Calculated properties

CuIrMg₃ (Cmcm, No. 63) | PBEsol | conventional cell volume: 322.8 Å³ | number of atoms in the cell: 20
Cu₁₄MnGe (P4/mmm, No. 123) | SevenNet-l3i5 (machine-learned potential) | conventional cell volume: 196.9 Å³ | number of formula units Z: 1
beta-Y₂Si₂O₇ (C2/m, No. 12) | rev-vdW-DF2 | conventional cell volume (22 atoms): 288.7 Å³
YInSc₄N₆ (Cm, No. 8) | PBEsol | conventional cell volume: 286.9 Å³ | number of formula units Z: 2
V₂N (P4₂/mnm, No. 136) | r²SCAN | conventional cell volume (Z = 2): 63.31 Å³
CdTi₂ (Fmmm, No. 69) | r²SCAN | conventional cell volume (Z = 4): 218.0 Å³ | volume per atom: 18.17 Å³
ScGa3O6 (R3) | PBEsol | conventional cell volume (hexagonal axes): 305.9 Å³ | number of formula units Z: 3 | volume per atom: 10.20 Å³
PbMg₂ (P3̄m1, No. 164) | PBEsol+D3(BJ) | conventional cell volume: 70.66 Å³ | number of formula units Z: 1
FeRbF₄ (P4/mmm, No. 123) | r²SCAN | conventional cell volume (Z = 1): 96.60 Å³
CeLiGe₂ (Pnma, No. 62) | r²SCAN | conventional cell volume (Z = 4): 335.8 Å³
Zr₂Y₄C₅N (Cm, No. 8) | r²SCAN | conventional cell volume (24 atoms): 358.3 Å³
full-Heusler MnRh₂Ge | optB86b-vdW | conventional cell volume (16 atoms): 218.2 Å³
SnSiP₂ (I4̄2d, No. 122) | PBEsol | conventional cell volume: 330.7 Å³ | number of formula units Z: 4
IrMoO₆ (P4/mmm, No. 123) | PBE | conventional cell volume: 109.4 Å³ | number of formula units Z: 1 | volume per atom: 13.67 Å³
HfO₂ (P4₂/nmc, No. 137) | SevenNet-0 (machine-learned potential) | conventional cell volume (6 atoms): 67.66 Å³
LiPd2P (Fm-3m) | r²SCAN | conventional cell volume: 208.0 Å³ | number of formula units Z: 4
Sr₆YGaB₆O₁₈ (R3̄, No. 148) | HSE06 | conventional cell volume (hexagonal axes, 96 atoms): 1184 Å³
AuNaTe (P6₃/mmc, No. 194) | r2SCAN+rVV10 | conventional cell volume: 154.4 Å³ | number of formula units Z: 2
Cu₂MgGe (Cmcm, No. 63) | r²SCAN | conventional cell volume: 244.0 Å³ | number of atoms in the cell: 16
SnSc₃N (Pm3̄m, No. 221) | r²SCAN | conventional cell volume: 87.80 Å³ | number of formula units Z: 1 | volume per atom: 17.56 Å³
CuNbHf (P4/nmm, No. 129) | r²SCAN | conventional cell volume: 102.5 Å³ | number of atoms in the cell: 6 | volume per atom: 17.08 Å³
Cs8ZnIn10 (P4/nnc) | r²SCAN | conventional cell volume (38 atoms): 1776 Å³
AlScGaIn₃P₆ (C2, No. 5) | HSE06 | conventional cell volume: 572.4 Å³ | number of formula units Z: 2
In₃MgK (I4̄m2, No. 119) | r²SCAN | conventional cell volume: 291.9 Å³ | number of formula units Z: 2